First-principles data

r²SCAN+rVV10 shifted to the HSE06 gap predicts that potassium neodymium telluride (KNd3Te8) in P2_1/c, #14 has a refractive index n (λ → ∞) of 4.21, an electronic contribution to the dielectric constant of 17.7, a long-wavelength birefringence of 2.212, a birefringence at a wavelength of 589 nm of 0.707 and a direct absorption edge (α = 1 μm⁻¹) of 1.06 eV.
r²SCAN shifted to the HSE06 gap + SOC gives cesium rubidium neptunium oxide (Cs2RbNpO5) in Immm, #71 a refractive index n (λ → ∞) of 1.86, an electronic contribution to the dielectric constant of 3.47, a real refractive index (589 nm) of 1.92, a long-wavelength birefringence of 0.031, a birefringence at a wavelength of 589 nm of 0.034 and a direct absorption edge (α = 1 μm⁻¹) of 2.84 eV.
r²SCAN shifted to the HSE06 gap predicts that dysprosium tin sulfide (Dy2SnS5) in Pbam, #55 has a refractive index n (λ → ∞) of 2.89, an electronic contribution to the dielectric constant of 8.35, a real refractive index (589 nm) of 3.26, a long-wavelength birefringence of 0.110, a birefringence at a wavelength of 589 nm of 0.228 and a direct absorption edge (α = 1 μm⁻¹) of 1.56 eV.
r²SCAN+rVV10 shifted to the HSE06 gap predicts that As4ClFrO6 in P6/mmm, #191 has a refractive index n (λ → ∞) of 1.88, an electronic contribution to the dielectric constant of 3.55, a real refractive index (589 nm) of 1.93, a long-wavelength birefringence of 0.120, a birefringence at a wavelength of 589 nm of 0.134 and an Abbe number Vd of 29.
r²SCAN shifted to the HSE06 gap predicts that rubidium niobium molybdenum oxide (RbNbMoO6) in P3, #143 has a refractive index n (λ → ∞) of 1.97, an electronic contribution to the dielectric constant of 3.90, a real refractive index (589 nm) of 2.03, a long-wavelength birefringence of 0.243, a birefringence at a wavelength of 589 nm of 0.275 and an Abbe number Vd of 23.
r²SCAN+U shifted to the HSE06 gap gives strontium nickel plutonium oxide (SrNiPuO6) in C2/c, #15 a refractive index n (λ → ∞) of 2.26, an electronic contribution to the dielectric constant of 5.11, a real refractive index (589 nm) of 2.45, a long-wavelength birefringence of 0.299, a birefringence at a wavelength of 589 nm of 0.383 and a direct absorption edge (α = 1 μm⁻¹) of 2.41 eV.
r²SCAN+rVV10 shifted to the HSE06 gap predicts that C10H9ClN2O4 in Pc, #7 has a refractive index n (λ → ∞) of 1.80, an electronic contribution to the dielectric constant of 3.24, a real refractive index (589 nm) of 1.87, a long-wavelength birefringence of 0.461, a birefringence at a wavelength of 589 nm of 0.564 and an Abbe number Vd of 15.
r²SCAN+U shifted to the HSE06 gap predicts that copper cobalt oxide (CuCoO3) in R-3, #148 has a refractive index n (λ → ∞) of 3.18, an electronic contribution to the dielectric constant of 10.1, a real refractive index (589 nm) of 4.15, a long-wavelength birefringence of 0.088, a birefringence at a wavelength of 589 nm of 0.210 and a direct absorption edge (α = 1 μm⁻¹) of 2.31 eV.
r²SCAN+rVV10 shifted to the HSE06 gap predicts that C8H14O10S2 in P21 has a refractive index n (λ → ∞) of 1.58, an electronic contribution to the dielectric constant of 2.51, a real refractive index (589 nm) of 1.60, a long-wavelength birefringence of 0.039, a birefringence at a wavelength of 589 nm of 0.041 and an Abbe number Vd of 73.
r²SCAN shifted to the HSE06 gap gives magnesium hafnium zirconium nitride (Mg3HfZr2N6) in C2/m, #12 a refractive index n (λ → ∞) of 2.66, an electronic contribution to the dielectric constant of 7.06, a real refractive index (589 nm) of 2.85, a long-wavelength birefringence of 0.211, a birefringence at a wavelength of 589 nm of 0.248 and a direct absorption edge (α = 1 μm⁻¹) of 3.16 eV.
r²SCAN shifted to the HSE06 gap gives calcium manganese nitride (Ca3Mn2N4) in Pnna, #52 a refractive index n (λ → ∞) of 2.97, an electronic contribution to the dielectric constant of 8.85, a real refractive index (589 nm) of 2.71, a long-wavelength birefringence of 0.652, a birefringence at a wavelength of 589 nm of 0.203 and a direct absorption edge (α = 1 μm⁻¹) of 1.39 eV.
r²SCAN shifted to the HSE06 gap predicts that lithium uranium sulfide (Li5US5) in C2/m, #12 has a refractive index n (λ → ∞) of 2.22, an electronic contribution to the dielectric constant of 4.95, a real refractive index (589 nm) of 2.37, a long-wavelength birefringence of 0.035, a birefringence at a wavelength of 589 nm of 0.050 and a direct absorption edge (α = 1 μm⁻¹) of 3.10 eV.
r²SCAN shifted to the HSE06 gap gives silver gold phosphide (AgAuP3) in C2/m, #12 a refractive index n (λ → ∞) of 3.55, an electronic contribution to the dielectric constant of 12.6, a real refractive index (589 nm) of 4.52, a long-wavelength birefringence of 0.325, a birefringence at a wavelength of 589 nm of 1.131 and a direct absorption edge (α = 1 μm⁻¹) of 1.45 eV.
r²SCAN shifted to the HSE06 gap predicts that potassium silver indium fluoride (KAg2InF6) in P2_1/c, #14 has a refractive index n (λ → ∞) of 1.55, an electronic contribution to the dielectric constant of 2.40, a real refractive index (589 nm) of 1.56, a long-wavelength birefringence of 0.010, a birefringence at a wavelength of 589 nm of 0.011 and an Abbe number Vd of 52.
r²SCAN shifted to the HSE06 gap gives rubidium magnesium zinc sulfide (Rb2MgZn2S4) in C2/m, #12 a refractive index n (λ → ∞) of 2.08, an electronic contribution to the dielectric constant of 4.35, a real refractive index (589 nm) of 2.16, a long-wavelength birefringence of 0.069, a birefringence at a wavelength of 589 nm of 0.080 and an Abbe number Vd of 21.
r²SCAN+rVV10 shifted to the HSE06 gap predicts that Rb2SnBr4 in Cmmm has a refractive index n (λ → ∞) of 1.79, an electronic contribution to the dielectric constant of 3.22, a real refractive index (589 nm) of 1.86, a long-wavelength birefringence of 0.050, a birefringence at a wavelength of 589 nm of 0.058 and an Abbe number Vd of 16.